First-principles data

- PtSi (P63mc): PBEsol unit cell volume 75.66 Å³, number of formula units Z 2
- NaYGeS4 (P2_1, No. 4): r2SCAN cell volume 340.1 Å³, number of atoms in the cell 14
- HfTaSi (Pnma, No. 62): r2SCAN unit cell volume 210.1 Å³, number of formula units Z 4
- Tl2TeO2F4 (C2/m, No. 12): r2SCAN+rVV10 unit cell volume 293.0 Å³, number of formula units Z 2
- Cu2GaAlSe4 (Fmm2): PBEsol volume of the unit cell 685.4 Å³, number of atoms in the cell 32
- BaPbZr2O6 (P4/mmm, No. 123): PBEsol volume of the conventional unit cell (10 atoms) 144.3 Å³
- La3MnO6 (Cmc2_1, No. 36): PBE+U cell volume V (Z = 4) 648.4 Å³
- Y4CS3 (R-3m, No. 166): r2SCAN+rVV10 volume of the unit cell (hexagonal axes) 477.1 Å³, number of formula units Z 3
- B5NAs4 (Imm2, No. 44): PET-OMat-S (machine-learned potential) volume of the conventional unit cell (20 atoms) 244.4 Å³
- Bi2O3 (P2_1/m, No. 11): r2SCAN+D4 volume of the unit cell 166.2 Å³, number of atoms in the cell 10
- RhNiAgIn3 (Amm2, No. 38): BEEF-vdW unit cell volume 216.7 Å³, number of formula units Z 2
- Ag2CuBi (P3m1, No. 156): MACE-MPA-0 (machine-learned potential) cell volume 83.32 Å³, number of atoms in the cell 4, volume per atom 20.83 Å³
- Sr2FeN2 (C2/m, No. 12): r2SCAN unit cell volume 366.2 Å³, number of formula units Z 4
- HgBa2CuO4 (P4/mmm, No. 123): MACE-MPA-0 (machine-learned potential) cell volume V 152.0 Å³, number of formula units Z 1
- TaVS5 (I4mm, No. 107): PBEsol unit cell volume (Z = 2) 433.0 Å³
- YSc2In3Se6 (C2/m, No. 12): r2SCAN50 volume of the conventional unit cell 639.8 Å³, number of formula units Z 2, volume per atom 26.66 Å³
- NaLaTi2O6 (R3, No. 146): HSE12s (remark: doubtful) volume of the conventional unit cell (hexagonal axes) 338.0 Å³, number of formula units Z 3
- α-quartz GeO2: B3LYP unit cell volume (9 atoms) 131.0 Å³
- L12 PtAu3 (Pm-3m, No. 221): PBEsol volume of the unit cell 65.87 Å³, number of atoms in the cell 4
- Cu3Ti4TaO12 (P63/mcm): r2SCAN cell volume V 453.2 Å³, number of atoms in the cell 40, volume per atom 11.33 Å³
- Ag2CuPO4 (P1): HSE06 cell volume V 107.5 Å³, number of formula units Z 1
- Sb2TeSeS (C2/m, No. 12): rev-vdW-DF2 unit-cell volume 559.9 Å³, number of formula units Z 4, volume per atom 28.00 Å³
- Cu2Hg2Sc2TeS5 (P1): HISS+SOC unit cell volume 285.7 Å³, number of formula units Z 1
- CaPbTe2 (P4/mmm, No. 123): revTPSS cell volume V 134.2 Å³, number of formula units Z 1
- hübnerite (MnWO4): r2SCAN unit-cell volume (12 atoms) 137.3 Å³
- MgZnSe2 (Pmn2_1, No. 31): r2SCAN+rVV10 unit cell volume 193.5 Å³, number of formula units Z 2
- CsGaSbH (P3m1, No. 156): PBE0-1/3 volume of the unit cell (4 atoms) 113.2 Å³
- GeSi2C3 (Cm, No. 8): PBEsol conventional cell volume (Z = 2) 135.0 Å³, volume per atom 11.25 Å³
- ScCo3B2 (P6/mmm, No. 191): GAM conventional cell volume 60.14 Å³, number of atoms in the cell 6, volume per atom 10.02 Å³
- CsInCl3 (I4/m, No. 87): optB88-vdW cell volume V (Z = 20) 3185 Å³, volume per atom 31.85 Å³
- MnCoB2 (Pmc2_1, No. 26): PBEsol volume of the conventional unit cell (Z = 2) 62.51 Å³
- SrRhF6 (R-3m): r2SCAN+D3(BJ) cell volume (hexagonal axes, Z = 3) 310.4 Å³